CsK3Br4 (Pm-3m) was studied in PBE, where its cell volume equals 331.8 Å³ and its number of atoms in the cell equals 8.